First-principles data

| crystal | space group | system | method | remark | result |
|---|---|---|---|---|---|
| PbFCl-type CaHCl | P4/nmm | holes | r²SCAN + SOC | The holes are so heavy that they may hop rather than move in bands, which the calculation assumes | Seebeck coefficient S at T = 600 K and doping concentration 1e+18 cm⁻³ 789 uV/K; Seebeck coefficient S at T = 600 K and doping concentration 1e+19 cm⁻³ 590 uV/K; Seebeck coefficient S at T = 600 K and doping concentration 1e+20 cm⁻³ 392 uV/K; Seebeck coefficient S at T = 600 K and doping concentration 1e+21 cm⁻³ 189 uV/K |
| orthorhombic Hf$_{5}$In$_{6}$Zr | Cmmm, orthorhombic | - | r2SCAN | - | interband ε$_{2}$ averaged over 800–2500 nm 17 |
| F-43m BAs(111)B on P-31m InSiTe3(0001) | - | - | r²SCAN+rVV10 with HSE06 band edges | - | ΔE$_{c}$ (film relative to the substrate) 1.06 eV |
| orthorhombic AuBiO$_{3}$ | Pnma, orthorhombic | - | r²SCAN+rVV10 | - | mass-specific isochoric heat capacity at 298 K 0.222 kJ/(kg K) |
| trigonal AlLaO$_{6}$Pt | P312, trigonal | - | r2SCAN | - | volume per atom 13.0 Å³/atom |
| orthorhombic CGeZr$_{3}$ | Cmcm, orthorhombic | - | r2SCAN | - | single-crystal elastic constant C11 255 GPa; single-crystal elastic constant C12 117 GPa; single-crystal elastic constant C13 100 GPa; single-crystal elastic constant C22 209 GPa; single-crystal elastic constant C23 91.3 GPa; single-crystal elastic constant C33 310 GPa |
| Ba2ZnSbP | P21/m | - | r²SCAN+rVV10 and r²SCAN | - | vibrational frequency with the highest IR intensity 342 cm^-1; intensity of the strongest infrared line 576 km/mol; infrared intensity sum 1901 km/mol; highest polar LO phonon frequency 370 cm^-1 |
| tetragonal AlO$_{6}$SbSr$_{2}$ | I4/m, tetragonal | (121) surface | r²SCAN+rVV10 | - | surface energy per unit area 1.71 J/m2 |